| Compound | Symmetry | Functional | Temperature coefficient of resistivity at 300 K [% per K] | ρ(77 K) [uOhm cm] | 300 K resistivity of a 8 nm line along the most conductive of the three axes [uOhm cm] | Current-weighted electron mean free path at 300 K [nm] | Drude momentum relaxation time at 300 K [fs] | Wiedemann–Franz electronic thermal conductivity at 300 K [W/m·K] |
|---|---|---|---|---|---|---|---|---|
| HfTi<sub>3</sub>N<sub>4</sub> | Pm-3m, No. 221 | r2SCAN meta-GGA | 0.41 | 2.2 | 26 | 3.1 | 3.9 | 34 |
| Pt<sub>5</sub>PbSi | P4/mmm, No. 123 | PBEsol+SOC | 0.35 | 6.8 | 48 | 15 | 28 | 23 |